First-principles data

| Formula | Symmetry | Method | Result |
|---|---|---|---|
| monoclinic AcInBiSb | No. 11 | r2SCAN | volume of the unit cell (8 atoms) 264.4 Å³ |
| monoclinic SnPb6Ge7 | No. 5 | PET-OMat-S (machine-learned potential) | volume of the unit cell 921.5 Å³; number of atoms in the cell 28 |
| PbZn4S2Se3 | R3m | r2SCAN | volume of the unit cell (hexagonal axes, Z = 3) 722.3 Å³; volume per atom 24.08 Å³ |
| tetragonal ScAgGe2 | No. 129 | PET-MAD-S 1.6 (machine-learned potential) | volume of the unit cell 144.6 Å³; number of atoms in the cell 8 |